Computed values

HSE06 predicts that MnCu2Ga (P4/mmm, tetragonal) (remark: not the ground state; doubtful: it relaxed to a cell whose proportions differ from the given one's by over 8%) has a lowest zone-center optical phonon frequency (negative if imaginary) of 114.2 1/cm.